Formula	Symmetry	Functional	Result
cubic Ca8Ge	Fm-3m	r²SCAN	unit-cell volume 1489 Å³; number of formula units Z 4
tetragonal SrCaLa4C2Sn2	I4/mmm	PET-OMAD-S (machine-learned potential)	unit cell volume 543.0 Å³; number of atoms in the cell 20
orthorhombic Zr4NiCu	Cmmm	r²SCAN	unit cell volume (Z = 2) 226.6 Å³; volume per atom 18.89 Å³
orthorhombic Sb2Se3	Pnma	PBE+D3(BJ)	conventional cell volume 528.1 Å³; number of atoms in the cell 20
trigonal HgGeN2	P3m1	PBE	unit cell volume 58.67 Å³; number of formula units Z 1; volume per atom 14.67 Å³
ε-TaN	P-62m	r²SCAN	unit cell volume (Z = 3) 68.15 Å³
tetragonal Pb4S3Se	P4/mmm	SevenNet-0 (machine-learned potential)	volume of the conventional unit cell (8 atoms) 222.9 Å³; volume per atom 27.86 Å³
RbSc13Hf6S32	P-1	r2SCAN+rVV10	conventional cell volume (52 atoms) 1204 Å³; volume per atom 23.15 Å³
MnCu	P4/mmm	rMS-RPBEl	unit cell volume (2 atoms) 25.73 Å³; volume per atom 12.87 Å³
GeZnO2	R-3m	SevenNet-l3i5 (machine-learned potential)	cell volume V (hexagonal axes) 282.1 Å³; number of formula units Z 6
Nb	Im-3m	PBEsol	unit cell volume 34.94 Å³; number of atoms in the cell 2
W2IrCu	Fmmm	HSE06	volume of the conventional unit cell 228.8 Å³; number of atoms in the cell 16